Calculated properties

Calculations on a (110)-oriented δ-Ti3Hg surface (Pm-3m) (terminated by half a plane of TiHg over 2 Ti) with r2SCAN yield a moment within spheres of topmost atoms (Ti) of 0.87 μB.
Calculations on a (101)-oriented orthorhombic ScCoP surface (Pnma) (terminated by ScP over Sc) with r2SCAN yield a moment within spheres of topmost atoms (Co) of 0.71 μB.
With r2SCAN, we obtain for a (001)-oriented orthorhombic Zr3Co surface (Cmcm) (terminated by Zr over ZrCo) a moment within spheres of topmost atoms (Co) of 0.09 μB.
Calculations on the (210) surface of YbNi (Pnma) (ending in Ni over Yb) with r2SCAN yield a moment within spheres of topmost atoms (Yb) of 0.25 μB.
Calculations on a (40-1)-oriented monoclinic NiTi2S4 surface (C2/m) (terminated by S over Ti) with r2SCAN yield a moment within spheres of topmost atoms (Ti) of 0.14 μB and a moment within spheres of topmost atoms (Ni) of 0.71 μB.
Calculations on a (101)-oriented triclinic GeVTe3 surface (P-1) (terminated by Te over Ge) with r2SCAN+rVV10 yield a moment within spheres of topmost atoms (V) of 1.65 μB.
With r2SCAN, we obtain for a (001)-oriented orthorhombic EuBi2S4 surface (Pnma) (terminated by S over BiS) a moment within spheres of topmost atoms (Eu) of 6.69 μB.
With r2SCAN+rVV10, we obtain for a (10-11)-oriented hexagonal Pr2Co2I surface (P63/mmc) (terminated by Pr over Co, Co, Pr and I) (remark: 4f moments left out) a moment within spheres of topmost atoms (Co) of 1.64 μB.
Calculations on a (021)-oriented orthorhombic Hf3Fe2Si3 surface (Cmcm) (terminated by HfFe over Si) with r2SCAN yield a moment within spheres of topmost atoms (Fe) of 2.59 μB.
With r2SCAN+rVV10, we obtain for the (10-10) surface of Ce3TiSb5 (P63/mcm) (ending in Ce over Sb) a moment within spheres of topmost atoms (Ce) of 0.93 μB.
Calculations on a (10-10)-oriented hexagonal CeZnIn surface (P63/mmc) (terminated by half a plane of Ce over ZnIn) with r2SCAN yield a moment within spheres of topmost atoms (Ce) of 1.17 μB.
Calculations on a (01-12)-oriented rhombohedral iron trifluoride surface (terminated by half a plane of F over F and Fe) with r2SCAN+U yield a moment within spheres of topmost atoms (Fe) of 3.92 μB.